First-principles data

F6K2NaSb [P2_1/c], Mössbauer hyperfine parameters of 121Sb by r²SCAN => Sb isomer shift relative to InSb -12.46 mm/s, electric quadrupole interaction parameter eQV_zz for antimony -0.42 mm/s, principal component of the electric field gradient at the antimony site 0.96 ×10²¹ V/m², Sb quadrupolar asymmetry parameter ηQ 0.79
AlK2LiP2 [Ibam], (101) facet, KP termination above LiAl by r²SCAN => surface energy σ 0.58 J m-2
HgIn4P4S [R3m] by HSE06 + SOC => intrinsic Seebeck coefficient along the a axis at 600 K -644 uV/K, intrinsic Seebeck coefficient along the a axis at 900 K -421 uV/K, intrinsic Seebeck coefficient along the c axis at 600 K -957 uV/K, intrinsic Seebeck coefficient along the c axis at 900 K -620 uV/K
C8H12IN3 [P-1] by r2SCAN+rVV10 shifted to the HSE06 gap => refractive index at 589 nm for light polarized at 29° to b 1.67, RI at 589 nm (25° from the c axis) 1.73, refractive index at 589 nm for light polarized at 47° to a 1.78
Ba2HfN4Zr [P4mm] by r²SCAN => highest longitudinal-optic (LO) polar mode frequency 746 1/cm
AsI6KV [P312] by r2SCAN+U+rVV10 => volume per atom 39.0 Å³/atom
Ba3EuO10Ti4 [I4/mmm] by HISS => mean density of states in a window of roughly ±0.4 eV centred on EF 0.126 states/eV per atom, spin polarization ratio near the Fermi energy 72.28 %, largest atomic spin magnetic moment 6.917 μ_B
NaTiHfTe4 [Cm], on the lattice of NaCrHfTe4 by PBEsol+DMFT => largest long-lived d-shell local moment in the paramagnetic state 0.615 μ_B, max. d-shell μ_inst 1.611 μ_B, quasiparticle mass enhancement factor m*/mb 1.495
CHf2N4 [P-3m1], hydrogen at an interstitial site by HSE => (+/-) thermodynamic transition level above the valence band edge 2.23 eV, (+/-) thermodynamic transition level below the conduction band edge 1.31 eV
NbTa4W5 [P4/mmm] by r²SCAN => Ta 5d partial density of states at the Fermi level per eV per Ta atom 0.50, Nb 4d partial density of states at the Fermi level per eV per Nb atom 0.50, W 5d partial density of states at the Fermi level per eV per W atom 0.76
Nb2O4Ti [P-1] by r2SCAN+U => theoretical density 5.80 g cm⁻³, formation energy with respect to competing phases 76 meV atom⁻¹, total DOS at the Fermi energy 0.16 per eV per atom
RbGeB3O7 [Pna21] by r²SCAN => mean Bader charge on rubidium atoms 0.91 e, mean Bader charge on germanium atoms 2.52 e, mean Bader charge on boron atoms 2.43 e, mean Bader charge on oxygen atoms -1.53 e
Ag2SiSe3 [Cc] by mBJ => harmonic average of the effective mass of holes over crystal directions 1.357 mₑ
AcTe2 [P21/c] by HSE => theoretical energy gap 0.35 eV
Y3Te2S2 [C2/m] by HSEsol => mean density of states in a window of roughly ±0.2 eV centred on EF 0.228 states/eV per atom
AlZn5 [Cmmm] by r²SCAN => optical absorption per unit volume of a small spherical particle in water between 400 and 700 nm 7.3 μm²/μm³, optical absorption per unit volume of a small spherical particle in water between 700 and 1350 nm 0.28 μm²/μm³